Computed values

When F on S's site in La3CuSiS7 (P63) (site 6c at 0.12 0.59 0.28) is calculated with DFT-HSE06, the (+1/-1) charge transition level above the VBM is 2.36 eV and the (+1/-1) charge transition level below the CBM is 0.31 eV. We ran r2SCAN+rVV10 on AgGa2Te4 (P-42m) and found that its nearest-neighbour Ga–Te distance is 2.62 Å and its nearest-neighbour Ag–Te distance is 2.74 Å. We ran DFT-r2SCAN on Ag8Si (I4/mmm) and found that its DOS at EF is 0.27 per eV per atom. When orthorhombic B4WY (Pbam, orthorhombic) is calculated with DFT-HSE06, the computed band gap is 0.42 eV. We ran r2SCAN+rVV10 on orthorhombic Ba2Ge2Se5 (Pnma, orthorhombic) and found that its B0 is 29 GPa. We ran DFT-r2SCAN on D019 GaMn3 (calculated at 300 K) and found that its median mean free path of heat-carrying phonons is 14 nm, its v_median of heat-carrying phonons is 1.9 km/s and its thermal-conductivity-weighted median phonon lifetime is 7.4 ps. We ran DFT-PBEsol on HfAu4 (I4/m) and found that its volume is 17.4 Å³ per atom. We ran DFT-r2SCAN on orthorhombic Ba2BiInSe5 (Cmc21, orthorhombic) and found that its Kurtz–Perry effective second-harmonic generation coefficient dKP is 10.4 pm/V, its largest second-harmonic generation d coefficient for all-parallel polarisations is 17.3 pm/V and its Miller's ratio is 0.041 pm/V. When orthorhombic LiPu2S4Tl (Cmcm, orthorhombic) is calculated with DFT-r2SCAN, the effective electron mass in the a direction is 2.2 m₀ and the me* along c is 14 m₀. We ran DFT-HSE06 on tetragonal Au5Cu2Hg (I4/mmm, tetragonal) and found that its volume is 16.7 Å³ per atom. When tetragonal HgMgP4Sn2 (I-4, tetragonal) is calculated with DFT-HSE06, the computed band gap is 1.35 eV. When monoclinic Au2K2P2Se6 (C2/m, monoclinic) is calculated with r2SCAN+rVV10 (remark: without LO-TO splitting), the top zone-centre optical mode is 500 cm^-1. When trigonal SZn (P3m1, trigonal) is calculated with r2SCAN shifted to the HSE06 gap, the long-wavelength refractive index is 2.28, the electronic dielectric constant is 5.21, the index of refraction n for 589 nm light is 2.37, the zero-frequency electronic birefringence Δn(0) is 0.004, the Δn(589 nm) is 0.004 and the νd is 20. When SZn (phase not stated) is measured, the refractive index is 2.37 (single value) and the electronic permittivity is 5.13 (square of refractive index). When SZn (wurtzite, P63mc) is measured, the size of the birefringence is 0.004 (single crystal, at 1400 nm). When monoclinic I3SbZn3 (Pm, monoclinic) is calculated with DFT-HSE06, the computed band gap is 1.89 eV. We ran DFT-r2SCAN on cubic O12TaTc3 (Im-3m, cubic) and found that its volume is 13.4 Å³ per atom. We ran DFT-r2SCAN on triclinic C4KN3 (P-1, triclinic) and found that its average Bader volume per K atom is 20.5 Å³, its average Bader volume per C atom is 10.6 Å³ and its average Bader volume per N atom is 23.2 Å³.